In–Ga–W–O glass (21 at.% In, 14.1 at.% Ga, 3.1 at.% W and 61.8 at.% O); r2SCAN+rVV10 (remark: a learned potential made the glass); mass density (ρ): 6.459 g/cm3; tensile modulus: 109.826 GPa; ⟨CN_cation⟩: 5.279; bond length averaged over all bonds: 2.052 angstrom; formation energy per atom: -1.918 eV per atom
Si–Y–Sc–O glass (21.1 at.% Si, 10.4 at.% Y, 4.3 at.% Sc and 64.2 at.% O); a learned potential; mass density (ρ): 3.315 g/cm3; number density n: 73.000 atoms/nm³; ⟨CN_cation⟩: 4.932
IrRh (space group #187); DFT (r2SCAN); calculated density: 17.41 g/cm3; average nearest-neighbor distance ⟨dNN⟩: 2.698 angstrom; cell parameter a: 2.722 angstrom; unit-cell edge length c: 4.386 angstrom; ⟨d⟩ from the Ir site to its 12 NNs: 2.710 angstrom
FeCo3Ga4 (space group #229); OFR2; calculated density: 9.28 g/cm3; D(EF): 0.26 per eV per atom
ZrNbC2 (space group #166); DFT (r2SCAN); calculated density: 7.16 g/cm3; energy above the convex hull of competing phases: -4 meV atom⁻¹; atomization energy per atom: 7.68 eV per atom; D(EF): 0.31 per eV per atom
TiV3S2Se4Te2 (space group #156); r2SCAN+D3(BJ); calculated density: 5.521 g/cm3; average nearest-neighbor distance ⟨dNN⟩: 2.541 angstrom; cell parameter a: 3.334 angstrom; unit-cell edge length c: 26.12 angstrom; ⟨d⟩ from the V site to its 6 NNs: 2.461 angstrom
ordered Zr2.5Ti0.5Sn (space group #139); DFT (r2SCAN); calculated density: 7.124 g/cm3; average nearest-neighbor distance ⟨dNN⟩: 3.121 angstrom; cell parameter a: 6.241 angstrom; unit-cell edge length c: 8.873 angstrom; average distance d_avg from Ti to the 12 nearest atoms: 3.126 angstrom; average distance d_avg from Zr to the 12 nearest atoms: 3.126 angstrom
CaMg2Bi2 (space group #164); DFT (r2SCAN); calculated density: 5.59 g/cm3; energy above the convex hull of competing phases: -92 meV atom⁻¹; atomization energy per atom: 2.72 eV per atom; vs measured: density = 5.8 g/cm³ (Al2CaSi2 type, direct density measurement)